First-principles data

1. monoclinic Hf2Te(0 0 1) surface [C2/m, #12], outermost layer HfTe, subsurface Te: r²SCAN isotropic part of the surface stress tensor (positive for tension) -0.4 N/m
2. BaPt2Si2 [C2/c], (001) surface, ending in Si over Pt: r²SCAN isotropic part of the surface stress tensor (positive for tension) 0.5 N/m
3. rhombohedral Ni6ZnAl8(11-26) surface [R-3, #148], outermost layer Ni6ZnAl8, subsurface Ni6ZnAl8: r²SCAN isotropic part of the surface stress tensor (positive for tension) 1.0 N/m
4. orthorhombic InV2O5(0 2 3) surface [Cmcm, #63], outermost layer O, subsurface O, O, O, In and V2O: r²SCAN isotropic part of the surface stress tensor (positive for tension) 1.6 N/m
5. monoclinic PbP7(1 0 0) surface [P21/c, #14], outermost layer P, subsurface P and Pb: r²SCAN isotropic part of the surface stress tensor (positive for tension) 0.7 N/m
6. 1T-VSe2(10-13) surface, outermost layer Se, subsurface Se, V and Se: r²SCAN+rVV10 isotropic part of the surface stress tensor (positive for tension) 0.4 N/m
7. Y5Pt2Sb [I4/mcm], (001) surface, ending in half a plane of Sb over 2 Y: r²SCAN isotropic part of the surface stress tensor (positive for tension) -0.4 N/m
8. K3DyAs2S8 [C2/c], (11-1) surface, ending in half a plane of K over half a plane of K, half a plane of K and S: r²SCAN+rVV10 (remark: 4f levels left out) isotropic part of the surface stress tensor (positive for tension) 0.1 N/m
9. trigonal NiMnSe2(10-11) surface [P-3m1, #164], outermost layer a half-occupied layer of Ni, subsurface Se: r²SCAN isotropic part of the surface stress tensor (positive for tension) 0.1 N/m
10. Sc3RhC4 [C2/m], (010) surface, ending in Sc over 2 C: r²SCAN isotropic part of the surface stress tensor (positive for tension) 2.1 N/m
11. orthorhombic ZnPt3O6(1 1 0) surface [Cmmm, #65], outermost layer a half-occupied layer of ZnPt, subsurface 2 O: r²SCAN isotropic part of the surface stress tensor (positive for tension) -1.6 N/m
12. orthorhombic Cu2MnSiS4(1 2 0) surface [Pmn21, #31], outermost layer CuS, subsurface MnS and S: r²SCAN isotropic part of the surface stress tensor (positive for tension) -0.1 N/m